Simulation summary

1. CuHg2BSeS3 in P1: r²SCAN ΔH_mix relative to CuHg2BS4 (I-4) and CuHg2BSe4 (I-4) 0.063 meV/atom